r²SCAN gives S_Si substitutional impurity at the NiSi(100)∥Si(111) interface (1.3×10¹⁴ cm⁻²) (remark: an idealized interface; this method failed its lab check) a change in the conduction-band Schottky barrier with dopant segregation (doped − undoped) of -0.02 eV.